When a (110) surface slab of La3 Pd1 Zn1 (~10 Å thick, indexed on the ordered crystal's axes) is calculated with GGA-PBEsol, the lattice constant a is 5.717 Å, the lattice constant b is 9.031 Å, the mean distance to the nearest neighbour is 2.843 Å and the height between the outermost atoms is 8.840 Å.
When B2 Ga1 O6 Sc1 [R-3, #148] is calculated with Boltzmann equation in r²SCAN, the share of the lattice thermal conductivity that is tunnelling between modes at 300 K by the Boltzmann equation in r2SCAN is 2.40 %, the ratio of the best direction's lattice thermal conductivity to the worst's at 300 K by the Boltzmann equation in r2SCAN is 1.19, the lattice thermal conductivity in its worst direction at 300 K by the Boltzmann equation in r2SCAN is 12.77 W/(m K), the mean width of the phonons, as a share of their frequency, at 300 K by the Boltzmann equation in r2SCAN is 1.14 % and the mean lattice thermal conductivity in r2SCAN at 300 K is 14.39 W/(m K).